Computed values

Q: What does r2SCAN meta-GGA give for ErFe2B2 (space group I4/mmm)?
A: The mean on site force constant (Er) is 194 N/m, the mean on site force constant (Fe) is 246 N/m and the mean on site force constant (B) is 140 N/m.

Task: estimate the r2SCAN meta-GGA result for Sr2VO4Cl (space group Pbcm).
Answer: mean on site force constant (Sr) 105 N/m, mean on site force constant (V) 838 N/m, mean on site force constant (O) 233 N/m and mean on site force constant (Cl) 46 N/m